Calculated properties

Formula	Space group	Functional	Remark	Hole eff. mass (directional harmonic avg.) [m0]
CsAu₂RhCl₆	R-3	DFT (r2SCAN)	doubtful	3.173